{"formula": "VIrCoNi", "sg": "Pmmm, no. 47", "xc": "PBEsol+DMFT", "electronic heat capacity coefficient [mJ/(mol K²)]": 18.520}
{"formula": "Zr2Pd3Si", "sg": "R-3m, no. 166", "xc": "PBEsol+DMFT", "electronic heat capacity coefficient [mJ/(mol K²)]": 24.474}